Simulation summary

formula, space group, measured, method, result
Sr2CoRhO5, Cmc21, -, r2SCAN, Néel temperature TN 90 K; mean-field estimate of the ordering temperature 371 K; Weiss temperature -315 K; total magnon bandwidth W_mag 53 meV; highest magnon speed 25 km s⁻¹
CrCsI3, "Pbcn, #60", "CrCsI3 (P63/mmc): Curie-Weiss temperature = -163 K (Curie-Weiss fit 77 to 300 K, magnetic susceptibility); CrCsI3 (β): Néel temperature = 27 K (approximate)", r²SCAN+U+rVV10, Néel temperature TN 23 K; mean-field estimate of the ordering temperature 43 K; Weiss temperature -25 K; total magnon bandwidth W_mag 6.7 meV; highest magnon speed 2.3 km s⁻¹; lowest magnon velocity 1.4 km s⁻¹
NiMgPbO4, "Imma, #74", -, r²SCAN+U, Néel temperature TN 17 K; mean-field estimate of the ordering temperature 27 K; Weiss temperature -4.1 K; total magnon bandwidth W_mag 13 meV; highest magnon speed 2.6 km s⁻¹; lowest magnon velocity 1.5 km s⁻¹
TiSc2CoO6, "R3, #146", -, r²SCAN+U, Néel temperature TN 3.2 K; mean-field estimate of the ordering temperature 3.9 K; Weiss temperature -3.1 K; total magnon bandwidth W_mag 0.71 meV; highest magnon speed 0.42 km s⁻¹; lowest magnon velocity 0.29 km s⁻¹
LiMnI3, C2/m, -, r²SCAN+U+rVV10, Néel temperature TN 11 K; mean-field estimate of the ordering temperature 76 K; Weiss temperature -77 K; total magnon bandwidth W_mag 7.9 meV; highest magnon speed 5.0 km s⁻¹
PdSc3O6, R-3, -, r2SCAN, Néel temperature TN 2.3 K; mean-field estimate of the ordering temperature 3.9 K; Weiss temperature -6.5 K; total magnon bandwidth W_mag 1.1 meV; highest magnon speed 0.64 km s⁻¹; lowest magnon velocity 0.10 km s⁻¹
MgFeScO4, Imma, -, r²SCAN+U, Néel temperature TN 22 K; mean-field estimate of the ordering temperature 33 K; Weiss temperature -72 K; total magnon bandwidth W_mag 5.4 meV; highest magnon speed 3.4 km s⁻¹; lowest magnon velocity 0.85 km s⁻¹
FeMnF4, "P21/c, #14", -, r²SCAN+U, Néel temperature TN 60 K; mean-field estimate of the ordering temperature 80 K; Weiss temperature -75 K; total magnon bandwidth W_mag 11 meV; highest magnon speed 3.1 km s⁻¹; lowest magnon velocity 2.3 km s⁻¹
Cs3KN2O6, "P-3m1, #164", -, r2SCAN, Néel temperature TN 11 K; mean-field estimate of the ordering temperature 18 K; Weiss temperature -17 K; total magnon bandwidth W_mag 9.2 meV; highest magnon speed 4.1 km s⁻¹; lowest magnon velocity 2.7 km s⁻¹
Pt2MoV, "Cmmm, #65", -, r2SCAN, Néel temperature TN 436 K; mean-field estimate of the ordering temperature 663 K; total magnon bandwidth W_mag 652 meV; highest magnon speed 170 km s⁻¹; lowest magnon velocity 63 km s⁻¹
VRhCs2S4, "Fddd, #70", -, r²SCAN+rVV10, Néel temperature TN 24 K; mean-field estimate of the ordering temperature 60 K; Weiss temperature 11 K; total magnon bandwidth W_mag 25 meV; highest magnon speed 7.0 km s⁻¹
Sc2ZrCu3, P4/mmm, -, r2SCAN, Néel temperature TN 149 K; mean-field estimate of the ordering temperature 291 K; Weiss temperature 282 K; total magnon bandwidth W_mag 344 meV; highest magnon speed 7.3 km s⁻¹; lowest magnon velocity 3.7 km s⁻¹